{"formula": "Ta₆RhPt₅", "sg": "Immm", "xc": "r2SCAN", "volume-normalized absorption cross section of a small nanosphere in water (400–700 nm) [μm²/μm³]": 13, "volume-normalized absorption cross section of a small nanosphere in water (700–1350 nm) [μm²/μm³]": 5.1}
{"formula": "CuPdF4", "sg": "P21/c", "xc": "r2SCAN", "elastic stiffness C46 [GPa]": -8.6}